Calculated properties

Crystal	Symmetry	Method	Result
Ga1 Li1 O6 Si2	C2/c	DFT (r2SCAN)	unit-cell volume (Z = 4) 406.4 Å³
As2 Na2 O1 Ti2	I4/mmm	vdW-DF2	unit-cell volume 267.0 Å³; number of formula units Z 2
I1 Mn1 Ni1 P1	P3m1	PET-OMat-S (machine-learned potential)	unit-cell volume 74.51 Å³; number of atoms in the cell 4
Ga2 O5 Se1	P-1	r2SCAN+rVV10	unit-cell volume 382.7 Å³; number of atoms in the cell 32; volume per atom 11.96 Å³